First-principles data

Within r2SCAN+U, Ca2TaWO6 in P21/m is found to have a unit-cell volume of 245.4 Å³ and a number of formula units Z of 2.

PbZnSe2 in P3m1 was studied in DFT (LDA), where its cell volume V (Z = 1) equals 112.0 Å³.

Within DFT-r2SCAN, NaAlS2 in P41212 is found to have a volume of the unit cell of 355.5 Å³, a number of formula units Z of 4 and a volume per atom of 22.22 Å³.

Within PET-OMat-S (machine-learned potential), In2GaAlP2As2 in P1 is found to have a conventional cell volume of 399.3 Å³ and a number of atoms in the cell of 16.